{"formula": "Cd3Pb5Se4Sn2Te6", "sg": "C2", "xc": "PET-OMAD-S (machine-learned potential)", "highest Γ-point phonon frequency of the simulation cell [cm-1]": 138.6}
{"formula": "zinc-blende GaN", "sg": "F-43m", "xc": "PBEsol", "highest Γ-point phonon frequency of the simulation cell [cm-1]": 668.9}
{"formula": "FeCo5", "sg": "P-62m", "xc": "EAM (force field)", "highest Γ-point phonon frequency of the simulation cell [cm-1]": 315.1, "alloy formation energy referenced to the P63/mmc phases of cobalt and iron [meV atom⁻¹]": -8.629}
{"formula": "Mg3NiO4", "sg": "Pm-3m", "case": "-1.5% [110] uniaxial strain", "xc": "HSE06", "highest Γ-point phonon frequency of the simulation cell [cm-1]": 597.4, "maximum site-projected spin moment [Bohr magnetons]": 1.681, "elastic strain energy [meV atom⁻¹]": 2.108, "uniaxial stress σ (positive in tension) [GPa]": -4.957}
{"formula": "Y2O3", "sg": "C2/m", "case": "on the lattice of Nd2O3", "xc": "PET-OMat-S+D3(BJ) (machine-learned potential)", "highest Γ-point phonon frequency of the simulation cell [cm-1]": 513.4}
{"formula": "marcasite-type RuSb2", "sg": "Pnnm", "xc": "HSE06", "highest Γ-point phonon frequency of the simulation cell [cm-1]": 258.6}
{"formula": "In3GaAs4", "sg": "Amm2", "xc": "PBEsol", "highest Γ-point phonon frequency of the simulation cell [cm-1]": 243.9, "ΔH_mix relative to InAs (P42/mnm) and GaAs (P42/mnm) [meV atom⁻¹]": 15.38}
{"formula": "Ag7AuHf2", "sg": "Amm2", "xc": "PET-MAD-S 1.6 (machine-learned potential)", "highest Γ-point phonon frequency of the simulation cell [cm-1]": 168.7, "ΔH_mix relative to HfAu4 (I4/mmm) and HfAg4 (I4/mmm) [meV atom⁻¹]": 14.33}
{"formula": "HfO6Sr2Zr", "sg": "Cm", "xc": "r2SCAN", "highest Γ-point phonon frequency of the simulation cell [cm-1]": 659.2, "ΔH_mix relative to SrZrO3 (C2/m) and SrHfO3 (C2/m) [meV atom⁻¹]": 0.231}
{"formula": "BSeCl", "sg": "Amm2", "xc": "rVV10", "highest Γ-point phonon frequency of the simulation cell [cm-1]": 978.6}
{"formula": "AlGaN2", "sg": "P3m1", "case": "1/1 superlattice", "xc": "PBEsol", "highest Γ-point phonon frequency of the simulation cell [cm-1]": 697.9}
{"formula": "Ge5SiW3", "sg": "C2", "xc": "SevenNet-0 (machine-learned potential)", "highest Γ-point phonon frequency of the simulation cell [cm-1]": 280.7, "ΔH_mix relative to WSi2 (P6222) and WGe2 (P6222) [meV atom⁻¹]": -1.712}
{"formula": "GeSnTe2", "sg": "Pm", "xc": "PBEsol", "highest Γ-point phonon frequency of the simulation cell [cm-1]": 121.1, "ΔH_mix relative to GeTe (R3m) and SnTe (R3m) [meV atom⁻¹]": 25.27}
{"formula": "CHfTa", "sg": "P-1", "xc": "SevenNet-l3i5 (machine-learned potential)", "highest Γ-point phonon frequency of the simulation cell [cm-1]": 672.3}
{"formula": "HfS6Ti2", "sg": "C2/m", "xc": "r2SCAN+D3(BJ)", "highest Γ-point phonon frequency of the simulation cell [cm-1]": 370.4}
{"formula": "Rb2CuAuC4", "sg": "Pmmm", "xc": "r2SCAN", "highest Γ-point phonon frequency of the simulation cell [cm-1]": 2037, "ΔH_mix relative to RbCuC2 (P42/mmc) and RbAuC2 (P42/mmc) [meV atom⁻¹]": -0.225}
{"formula": "FeO", "sg": "Cmcm", "xc": "PBEsol", "remark": "doubtful: the cell's symmetry or starting geometry may have kept it from a lower structure", "highest Γ-point phonon frequency of the simulation cell [cm-1]": 472.2}
{"formula": "Al3AsGa5Sb7", "sg": "Pm", "xc": "HSE06", "highest Γ-point phonon frequency of the simulation cell [cm-1]": 339.1, "ΔH_mix relative to Ga5Al3Sb8 (Amm2) and Ga5Al3As8 (Amm2) [meV atom⁻¹]": 17.85}
{"formula": "KNaMgZnP2", "sg": "Pmm2", "xc": "PBEsol", "highest Γ-point phonon frequency of the simulation cell [cm-1]": 345.7, "ΔH_mix relative to KNaMg2P2 (P4mm) and KNaZn2P2 (P4mm) [meV atom⁻¹]": -3.812}
{"formula": "Ba3Br2Cl4", "sg": "Amm2", "xc": "MACE-MPA-0+D3(BJ) (machine-learned potential)", "highest Γ-point phonon frequency of the simulation cell [cm-1]": 202.3, "ΔH_mix relative to BaBr2 (P-62m) and BaCl2 (P-62m) [meV atom⁻¹]": 32.97}
{"formula": "Sr2TiSnO6", "sg": "I4/m", "xc": "PBEsol+U", "highest Γ-point phonon frequency of the simulation cell [cm-1]": 781.8}
{"formula": "K2Rb2SeTe", "sg": "R3m", "xc": "r2SCAN", "highest Γ-point phonon frequency of the simulation cell [cm-1]": 111.2, "ΔH_mix relative to Rb4SeTe (R-3m) and K4SeTe (R-3m) [meV atom⁻¹]": 8.949}
{"formula": "PbSSeSn", "sg": "Pmm2", "xc": "PET-OMat-S (machine-learned potential)", "highest Γ-point phonon frequency of the simulation cell [cm-1]": 190.2}
{"formula": "KLiMgTe2", "sg": "Cm", "xc": "r2SCAN", "highest Γ-point phonon frequency of the simulation cell [cm-1]": 344.1}
{"formula": "rhombohedral perovskite CoLaO3", "xc": "MACE-MPA-0 (machine-learned potential)", "highest Γ-point phonon frequency of the simulation cell [cm-1]": 363.0}
{"formula": "Au4Sc", "sg": "C2/m", "xc": "CHGNet 0.3.0 (machine-learned potential)", "highest Γ-point phonon frequency of the simulation cell [cm-1]": 165.1}
{"formula": "AgAu3Bi2In2Sn2", "sg": "P3m1", "xc": "PET-MAD-S 1.6 (machine-learned potential)", "highest Γ-point phonon frequency of the simulation cell [cm-1]": 163.8}
{"formula": "BiKSr", "sg": "P4/nmm", "xc": "MACE-MPA-0 (machine-learned potential)", "highest Γ-point phonon frequency of the simulation cell [cm-1]": 128.1}